First-principles data

Q: What does r²SCAN give for Mg2AlVO6 (R3) (remark: signs depend on the cell's orientation)?
A: The electronic part of the linear electro-optic coefficient r33 is -3.01 pm/V, the electronic part of the linear electro-optic coefficient r13 is 0.91 pm/V, the electronic part of the linear electro-optic coefficient r51 is 0.91 pm/V, the electronic part of the linear electro-optic coefficient r22 is 0.99 pm/V, the electronic part of the linear electro-optic coefficient r11 is 0.23 pm/V and the electronic part of the linear electro-optic coefficient r41 is 0.00 pm/V.

Task: estimate the r2SCAN and r2SCAN+rVV10 result for AgGaGeSe4 (I-4) (remark: signs depend on the cell's orientation).
Answer: electronic part of the linear electro-optic coefficient r41 -3.78 pm/V, electronic part of the linear electro-optic coefficient r63 -3.80 pm/V, electronic part of the linear electro-optic coefficient r51 1.06 pm/V and electronic part of the linear electro-optic coefficient r13 1.07 pm/V

Task: estimate the r²SCAN result for CaBi2TiO6 (R3) (remark: signs depend on the cell's orientation).
Answer: electronic part of the linear electro-optic coefficient r33 -1.54 pm/V, electronic part of the linear electro-optic coefficient r13 -0.72 pm/V, electronic part of the linear electro-optic coefficient r51 -0.81 pm/V, electronic part of the linear electro-optic coefficient r41 0.00 pm/V, electronic part of the linear electro-optic coefficient r11 -0.39 pm/V and electronic part of the linear electro-optic coefficient r22 0.49 pm/V

Q: What does r²SCAN give for ZnGeAsP (I212121) (remark: signs depend on the cell's orientation)?
A: The electronic part of the linear electro-optic coefficient r63 is -3.81 pm/V, the electronic part of the linear electro-optic coefficient r41 is -3.71 pm/V and the electronic part of the linear electro-optic coefficient r52 is -3.70 pm/V.

Task: estimate the r2SCAN and r2SCAN+rVV10 result for BaZnSnS4 (Fdd2) (remark: signs depend on the cell's orientation).
Answer: electronic part of the linear electro-optic coefficient r42 -1.58 pm/V, electronic part of the linear electro-optic coefficient r23 -1.92 pm/V, electronic part of the linear electro-optic coefficient r33 1.15 pm/V, electronic part of the linear electro-optic coefficient r13 1.01 pm/V and electronic part of the linear electro-optic coefficient r51 0.94 pm/V

Q: What does r2SCAN and r2SCAN+rVV10 give for Ag2CdSiTe3S (Cm) (remark: signs depend on the cell's orientation)?
A: The electronic part of the linear electro-optic coefficient r42 is -4.60 pm/V, the electronic part of the linear electro-optic coefficient r11 is 4.67 pm/V, the electronic part of the linear electro-optic coefficient r23 is -4.56 pm/V, the electronic part of the linear electro-optic coefficient r13 is 3.16 pm/V, the electronic part of the linear electro-optic coefficient r51 is 2.85 pm/V and the electronic part of the linear electro-optic coefficient r31 is 2.43 pm/V.

Q: What does r²SCAN give for CaAl2SiN4 (Pmn21) (remark: signs depend on the cell's orientation)?
A: The electronic part of the linear electro-optic coefficient r51 is -0.41 pm/V and the electronic part of the linear electro-optic coefficient r13 is -0.40 pm/V.

Task: estimate the r2SCAN and r2SCAN+rVV10 result for P-Cu2MoS4 (remark: signs depend on the cell's orientation).
Answer: electronic part of the linear electro-optic coefficient r41 -1.31 pm/V and electronic part of the linear electro-optic coefficient r63 -0.85 pm/V

Task: estimate the r2SCAN and r2SCAN+rVV10 result for cinnabar (HgS) (remark: signs depend on the cell's orientation).
Answer: electronic part of the linear electro-optic coefficient r11 1.75 pm/V and electronic part of the linear electro-optic coefficient r41 0.00 pm/V

Q: What does r2SCAN and r2SCAN+rVV10 give for InPSe3S (P1) (remark: signs depend on the cell's orientation)?
A: The electronic part of the linear electro-optic coefficient r52 is 3.89 pm/V, the electronic part of the linear electro-optic coefficient r41 is 3.95 pm/V, the electronic part of the linear electro-optic coefficient r51 is -3.87 pm/V, the electronic part of the linear electro-optic coefficient r63 is 4.12 pm/V, the electronic part of the linear electro-optic coefficient r13 is -4.06 pm/V and the electronic part of the linear electro-optic coefficient r23 is 3.70 pm/V.

Q: What does r²SCAN give for CaAlPO (Pmc21) (remark: signs depend on the cell's orientation)?
A: The electronic part of the linear electro-optic coefficient r33 is 0.53 pm/V, the electronic part of the linear electro-optic coefficient r23 is -0.27 pm/V, the electronic part of the linear electro-optic coefficient r13 is -0.16 pm/V, the electronic part of the linear electro-optic coefficient r42 is -0.26 pm/V and the electronic part of the linear electro-optic coefficient r51 is -0.18 pm/V.

Q: What does r2SCAN and r2SCAN+rVV10 give for Sr4OCl6 (P63mc) (remark: signs depend on the cell's orientation)?
A: The electronic part of the linear electro-optic coefficient r51 is 0.02 pm/V, the electronic part of the linear electro-optic coefficient r33 is -0.08 pm/V and the electronic part of the linear electro-optic coefficient r13 is 0.02 pm/V.

Task: estimate the r²SCAN result for BaB2S4 (Cc) (remark: signs depend on the cell's orientation).
Answer: electronic part of the linear electro-optic coefficient r21 1.56 pm/V, electronic part of the linear electro-optic coefficient r62 1.64 pm/V, electronic part of the linear electro-optic coefficient r13 0.94 pm/V, electronic part of the linear electro-optic coefficient r11 -0.62 pm/V, electronic part of the linear electro-optic coefficient r51 0.92 pm/V and electronic part of the linear electro-optic coefficient r53 -1.12 pm/V

Q: What does r²SCAN give for MgZnO2 (I-42d) (remark: signs depend on the cell's orientation)?
A: The electronic part of the linear electro-optic coefficient r63 is 1.04 pm/V and the electronic part of the linear electro-optic coefficient r41 is 1.02 pm/V.

Task: estimate the r2SCAN and r2SCAN+rVV10 result for ordered CdTe0.875Se0.125 (F-43m) (remark: signs depend on the cell's orientation).
Answer: electronic part of the linear electro-optic coefficient r41 4.75 pm/V

Q: What does r2SCAN and r2SCAN+rVV10 give for CaLaPTe (R3m) (remark: signs depend on the cell's orientation)?
A: The electronic part of the linear electro-optic coefficient r51 is 0.12 pm/V, the electronic part of the linear electro-optic coefficient r13 is 0.11 pm/V, the electronic part of the linear electro-optic coefficient r22 is 0.27 pm/V and the electronic part of the linear electro-optic coefficient r33 is 1.49 pm/V.